{"formula": "CaZn2Ge2", "sg": "#139", "xc": "r2SCAN", "E_hull [meV per atom]": 23, "energy of cohesion [eV per atom]": 2.93, "DOS at E_F [per eV per atom]": 0.21, "bare linear specific-heat coefficient γ_b [mJ/(mol K²)]": 2.45, "crystallographic density D_x [g/cc]": 5.47}
{"formula": "Ba3ZrNb2O9", "sg": "#164", "xc": "r2SCAN", "E_hull [meV per atom]": 13, "energy of cohesion [eV per atom]": 6.61, "DOS at E_F [per eV per atom]": 0.26, "bare linear specific-heat coefficient γ_b [mJ/(mol K²)]": 9.3, "crystallographic density D_x [g/cc]": 6.52}
{"formula": "Mo3Rh", "sg": "Pm-3n", "case": "on the lattice of Nb3Rh", "xc": "PBEsol+DMFT", "γ [mJ/(mol K²)]": 18.768}
{"formula": "CrRu2Zn", "sg": "P4/mmm", "xc": "r2SCAN", "E_hull [meV per atom]": 83, "energy of cohesion [eV per atom]": 4.36, "DOS at E_F [per eV per atom]": 0.80, "bare linear specific-heat coefficient γ_b [mJ/(mol K²)]": 7.56, "crystallographic density D_x [g/cc]": 10.13}
{"formula": "Ba2MnHfO6", "sg": "#225", "xc": "r2SCAN+U", "entropy of lattice vibrations at 50 K [J/(mol K)]": 13, "entropy of lattice vibrations at 100 K [J/(mol K)]": 53, "entropy of lattice vibrations at 200 K [J/(mol K)]": 141, "entropy of lattice vibrations at 298 K [J/(mol K)]": 215, "entropy of lattice vibrations at 600 K [J/(mol K)]": 370, "entropy of lattice vibrations at 1000 K [J/(mol K)]": 493}
{"formula": "Sr3VN3", "sg": "#63", "xc": "r2SCAN", "C_V at 50 K [J/(mol K)]": 35.7, "C_V at 100 K [J/(mol K)]": 84.0, "C_V at 200 K [J/(mol K)]": 128.1, "C_V at 298 K [J/(mol K)]": 147.0, "C_V at 600 K [J/(mol K)]": 165.9, "C_V at 1000 K [J/(mol K)]": 171.5}
{"formula": "CSi7", "sg": "#25", "xc": "PBEsol", "lowest zone-centre optic mode frequency (negative when imaginary) [cm-1]": 122.4, "orientation-averaged linear thermal expansion coefficient α_L(300 K) [×10⁻⁶ K⁻¹]": 2.468, "average Grüneisen parameter at 300 K": 0.432, "C_p at 300 K [J/(mol K)]": 152.16, "entropy at 298.15 K [J/(mol K)]": 140.80}
{"formula": "walstromite (BaCa2Si3O9)", "xc": "r2SCAN", "C_V at 50 K [J/(mol K)]": 40, "C_V at 100 K [J/(mol K)]": 108, "C_V at 200 K [J/(mol K)]": 202, "C_V at 298 K [J/(mol K)]": 258, "C_V at 600 K [J/(mol K)]": 332, "C_V at 1000 K [J/(mol K)]": 357}
{"formula": "Y2ScIn9", "sg": "#123", "xc": "r2SCAN", "E_hull [meV per atom]": 2, "energy of cohesion [eV per atom]": 3.30, "DOS at E_F [per eV per atom]": 0.47, "bare linear specific-heat coefficient γ_b [mJ/(mol K²)]": 13.2, "crystallographic density D_x [g/cc]": 7.26}
{"formula": "MgMnInO4", "sg": "#91", "xc": "r2SCAN+U", "C_V at 50 K [J/(mol K)]": 14.7, "C_V at 100 K [J/(mol K)]": 46.9, "C_V at 200 K [J/(mol K)]": 102.9, "C_V at 298 K [J/(mol K)]": 133.0, "C_V at 600 K [J/(mol K)]": 161.7, "C_V at 1000 K [J/(mol K)]": 170.1}
{"formula": "Tl4Ce3InS8", "sg": "#166", "xc": "r2SCAN+rVV10", "E_hull [meV per atom]": 37, "energy of cohesion [eV per atom]": 4.51, "DOS at E_F [per eV per atom]": 0.32, "bare linear specific-heat coefficient γ_b [mJ/(mol K²)]": 12.2, "crystallographic density D_x [g/cc]": 6.17, "energy of formation including the spin-orbit interaction [eV per atom]": -1.359}
{"formula": "YZrZn4", "sg": "#216", "xc": "r2SCAN", "E_hull [meV per atom]": 92, "energy of cohesion [eV per atom]": 2.94, "DOS at E_F [per eV per atom]": 0.71, "bare linear specific-heat coefficient γ_b [mJ/(mol K²)]": 9.96, "crystallographic density D_x [g/cc]": 6.88}
{"formula": "Ta2FeIr3", "sg": "#65", "xc": "PBEsol+DMFT", "γ [mJ/(mol K²)]": 8.934}
{"formula": "Pu3Sb", "sg": "Pm-3m", "xc": "r2SCAN+rVV10", "E_hull [meV per atom]": 0.0, "energy of cohesion [eV per atom]": 4.13, "DOS at E_F [per eV per atom]": 3.00, "bare linear specific-heat coefficient γ_b [mJ/(mol K²)]": 28.24, "crystallographic density D_x [g/cc]": 13.4, "energy of formation including the spin-orbit interaction [eV per atom]": -0.587}
{"formula": "ordered Hg0.5Zn0.5O", "sg": "#122", "xc": "r2SCAN", "E_hull [meV per atom]": 97, "energy of cohesion [eV per atom]": 2.83, "DOS at E_F [per eV per atom]": 0.017, "bare linear specific-heat coefficient γ_b [mJ/(mol K²)]": 0.08, "crystallographic density D_x [g/cc]": 8.61, "energy of formation including the spin-orbit interaction [eV per atom]": -0.920}
{"formula": "ScSbRu2O6", "sg": "#12", "xc": "PBEsol+DMFT", "γ [mJ/(mol K²)]": 21.86}
{"formula": "Zn4Ga", "sg": "#12", "xc": "r2SCAN", "E_hull [meV per atom]": 47, "energy of cohesion [eV per atom]": 1.70, "DOS at E_F [per eV per atom]": 0.23, "bare linear specific-heat coefficient γ_b [mJ/(mol K²)]": 2.75, "crystallographic density D_x [g/cc]": 7.17}
{"formula": "Ba2GaN", "sg": "Pnma", "xc": "r2SCAN+rVV10", "E_hull [meV per atom]": 22, "energy of cohesion [eV per atom]": 3.71, "DOS at E_F [per eV per atom]": 0.37, "bare linear specific-heat coefficient γ_b [mJ/(mol K²)]": 3.52, "crystallographic density D_x [g/cc]": 5.24}
{"formula": "V3RuNi3Si5", "sg": "#160", "xc": "PBEsol+DMFT", "γ [mJ/(mol K²)]": 26.63}
{"formula": "ZnSc2CrO6", "sg": "#2", "xc": "PET-OMat, harmonic, at constant volume, on a structure that the potential relaxed and DFT didn't", "constant-volume heat capacity C_V at 298 K (MLIP, harmonic approximation) [J/(mol K)]": 195}
{"formula": "Ru2AlGe", "sg": "#225", "xc": "r2SCAN", "E_hull [meV per atom]": 9, "energy of cohesion [eV per atom]": 5.52, "DOS at E_F [per eV per atom]": 0.46, "bare linear specific-heat coefficient γ_b [mJ/(mol K²)]": 4.36, "crystallographic density D_x [g/cc]": 9.44}
{"formula": "scheelite-type lithium ytterbium tetrafluoride (LiYbF4)", "xc": "r2SCAN", "C_V at 50 K [J/(mol K)]": 19.2, "C_V at 100 K [J/(mol K)]": 54.0, "C_V at 200 K [J/(mol K)]": 103.8, "C_V at 298 K [J/(mol K)]": 125.4, "C_V at 600 K [J/(mol K)]": 142.8, "C_V at 1000 K [J/(mol K)]": 147.0}
{"formula": "LaSc5Ir4", "sg": "P4/mmm", "xc": "r2SCAN", "E_hull [meV per atom]": 41, "energy of cohesion [eV per atom]": 6.15, "DOS at E_F [per eV per atom]": 0.33, "bare linear specific-heat coefficient γ_b [mJ/(mol K²)]": 7.7, "crystallographic density D_x [g/cc]": 9.75, "energy of formation including the spin-orbit interaction [eV per atom]": -0.882}
{"formula": "CsBiMo2O8 (cesium bismuth double molybdate)", "sg": "#147", "xc": "r2SCAN", "entropy of lattice vibrations at 50 K [J/(mol K)]": 82, "entropy of lattice vibrations at 100 K [J/(mol K)]": 166, "entropy of lattice vibrations at 200 K [J/(mol K)]": 289, "entropy of lattice vibrations at 298 K [J/(mol K)]": 377, "entropy of lattice vibrations at 600 K [J/(mol K)]": 557, "entropy of lattice vibrations at 1000 K [J/(mol K)]": 702}
{"formula": "In4Se", "sg": "#87", "xc": "r2SCAN+rVV10", "E_hull [meV per atom]": 115, "energy of cohesion [eV per atom]": 2.80, "DOS at E_F [per eV per atom]": 0.38, "bare linear specific-heat coefficient γ_b [mJ/(mol K²)]": 4.45, "crystallographic density D_x [g/cc]": 7.03}
{"formula": "HgAl2Se4", "sg": "#227", "xc": "r2SCAN", "C_V at 50 K [J/(mol K)]": 54.6, "C_V at 100 K [J/(mol K)]": 109.2, "C_V at 200 K [J/(mol K)]": 151.2, "C_V at 298 K [J/(mol K)]": 163.1, "C_V at 600 K [J/(mol K)]": 171.5, "C_V at 1000 K [J/(mol K)]": 173.6}
{"formula": "NiIn2Se4", "sg": "#1", "xc": "r2SCAN+rVV10", "C_V at 50 K [J/(mol K)]": 67.9, "C_V at 100 K [J/(mol K)]": 121.8, "C_V at 200 K [J/(mol K)]": 157.5, "C_V at 298 K [J/(mol K)]": 166.6, "C_V at 600 K [J/(mol K)]": 172.2, "C_V at 1000 K [J/(mol K)]": 173.6}
{"formula": "MnFe3", "sg": "#139", "xc": "PBEsol+DMFT", "γ [mJ/(mol K²)]": 30.880}
{"formula": "(100) Pd2PtGe2 surface", "sg": "#36", "case": "3.8 Å film", "xc": "PBEsol+DMFT", "γ [mJ/(mol K²)]": 5.220}
{"formula": "WCo2Ni2Al5", "sg": "#160", "xc": "PBEsol+DMFT", "γ [mJ/(mol K²)]": 20.18}
{"formula": "half-Heusler MgNiSb", "xc": "r2SCAN", "C_V at 50 K [J/(mol K)]": 18.0, "C_V at 100 K [J/(mol K)]": 45.0, "C_V at 200 K [J/(mol K)]": 64.8, "C_V at 298 K [J/(mol K)]": 69.9, "C_V at 600 K [J/(mol K)]": 73.5, "C_V at 1000 K [J/(mol K)]": 74.4}
{"formula": "Ag2Cr2SbS6", "sg": "C2/m", "xc": "r2SCAN", "C_V at 50 K [J/(mol K)]": 67, "C_V at 100 K [J/(mol K)]": 140, "C_V at 200 K [J/(mol K)]": 220, "C_V at 298 K [J/(mol K)]": 248, "C_V at 600 K [J/(mol K)]": 267, "C_V at 1000 K [J/(mol K)]": 272}